Simulation summary

We ran HSE12s on Cr1 Mn3 V2 (R-3m) and found that its minimum optical phonon frequency ω_min at the Γ point (imaginary modes negative) is 162.8 1/cm.